Y3Ga3In2N8 (space group P2/m) by HSE06 => unit-cell volume (Z = 1) 200.2 Å³
cubic CaSiO3 perovskite (space group Pm-3m) by PBE => unit-cell volume (Z = 1) 46.99 Å³
TaNb$_5$Al$_7$ (space group R3m) by SevenNet-l3i5 (machine-learned potential) => cell volume (hexagonal axes) 645.7 Å³, number of atoms in the cell 39
tetragonal cesium superoxide by MS2 => unit cell volume 143.1 Å³, number of atoms in the cell 6
HfAuCuZn (space group F-43m) by HSE06 => unit cell volume 260.3 Å³, number of formula units Z 4
AgZnIn (space group F$\bar{4}$3m) by HSE06 => volume of the conventional unit cell (Z = 4) 258.5 Å³
MgYAgAu (space group I4/mmm) by optB88-vdW => unit-cell volume 332.6 Å³, number of formula units Z 4
CuAl$_3$O$_6$ (space group Pna2$_1$) by r2SCAN => cell volume V (Z = 4) 368.4 Å³, volume per atom 9.210 Å³
FeCo2 (space group P-3m1) by PBE => conventional cell volume (Z = 1) 33.89 Å³
BeCdHgS$_3$ (space group Cm) by PET-MAD-S 1.6 (machine-learned potential) => conventional cell volume (Z = 2) 254.6 Å³, volume per atom 21.22 Å³
Ca2PdCu (space group Fm-3m) by HSE06 => cell volume (16 atoms) 365.4 Å³
gallium antimonate (space group F$\bar{4}$3m) by HSE06 => unit cell volume (24 atoms) 595.7 Å³, volume per atom 24.82 Å³
TaGeSi (space group P3$_2$12) by PBE => unit-cell volume 139.9 Å³, number of atoms in the cell 9, volume per atom 15.55 Å³
RuCo$_4$Si$_{10}$ (space group C2/m) by PBE => cell volume (Z = 2) 395.8 Å³, volume per atom 13.19 Å³
Nb$_2$VW (space group Fm$\bar{3}$m) by r2SCAN => volume of the unit cell (Z = 4) 261.3 Å³
Ir4Sb4SeS3 (space group R3) by PET-OMAD-S (machine-learned potential) => unit-cell volume (hexagonal axes) 670.0 Å³, number of atoms in the cell 36, volume per atom 18.61 Å³
ordered Mg$_{0.5}$Cd$_{0.5}$O (space group P4/mmm) by SevenNet-l3i5 (machine-learned potential) => unit cell volume (4 atoms) 48.02 Å³, volume per atom 12.01 Å³
Ba$_4$BiAs$_3$O$_{10}$ (space group P1) by SevenNet-0+D3(BJ) (machine-learned potential) => volume of the conventional unit cell (Z = 1) 322.9 Å³
W$_{42}$Tc$_6$Si$_{11}$ (space group Pm) by r2SCAN => unit cell volume 896.2 Å³, number of formula units Z 1
ordered BaS$_{0.25}$Se$_{0.75}$ (space group Cmmm) by r2SCAN+rVV10 => conventional cell volume 563.7 Å³, number of atoms in the cell 16, volume per atom 35.23 Å³
magnesium silicide (space group Fm$\bar{3}$m) by PBE => volume of the unit cell (Z = 4) 257.9 Å³, volume per atom 21.49 Å³
molybdenum trisulfide (space group Imma) by PBEsol => volume of the conventional unit cell 296.9 Å³, number of atoms in the cell 16
ReWCr$_{10}$ (space group P$\bar{1}$) by r2SCAN => unit cell volume 144.9 Å³, number of formula units Z 1
Pt3Cu (space group I4/mmm) by PBEsol => conventional cell volume 113.7 Å³, number of atoms in the cell 8
CsKV2N4 (space group F-43m) by SevenNet-0 (machine-learned potential) => unit cell volume 580.5 Å³, number of formula units Z 4
K$_2$Sc$_9$Te$_{10}$ (space group P$\bar{3}$m1) by r2SCAN+rVV10 => volume of the conventional unit cell (Z = 1) 587.4 Å³
Li$_2$FeF$_4$ (space group P4$_2$/mnm) by r2SCAN+U => conventional cell volume (Z = 2) 180.3 Å³
FeCo3 (space group P63/mmc) by PBEsol => conventional cell volume (8 atoms) 84.79 Å³
ScCuZn2 (space group Fm-3m) by PET-OMAD-S (machine-learned potential) => volume of the unit cell 234.2 Å³, number of atoms in the cell 16
Pd$_2$Au$_7$ (space group P$\bar{3}$1m) by HSE06 => cell volume V (Z = 1) 152.4 Å³
Hf2Ru3Sn (space group P-3m1) by r2SCAN => cell volume 99.46 Å³, number of formula units Z 1
TlHCO2 (space group Pnna) by r2SCAN => cell volume 311.6 Å³, number of formula units Z 4, volume per atom 15.58 Å³